* NiZnP4O12 (C2/c, monoclinic), for T = 600 K: r2SCAN+U constant-volume heat capacity 3.01 MJ/(m³ K)
* CaPF7 (P-1, triclinic), for T = 300 K: r2SCAN constant-volume heat capacity 2.59 MJ/(m³ K)
* Al2Bi2SrO7 (R32, rhombohedral), for T = 300 K: r2SCAN constant-volume heat capacity 1.88 MJ/(m³ K)
* MgVO3 (P-1), at 600 K: r2SCAN+U constant-volume heat capacity 3.79 MJ/(m³ K)